Computed values

Y<sub>6</sub>PdSe<sub>3</sub>S<sub>2</sub> in C2/m, No. 12 | r²SCAN | volume of the unit cell: 556.8 Å³ | number of formula units Z: 2 | volume per atom: 23.20 Å³
Eu<sub>3</sub>Cu<sub>2</sub>Se<sub>4</sub> in R-3m, No. 166 | HSE | unit cell volume (hexagonal axes): 673.9 Å³ | number of atoms in the cell: 27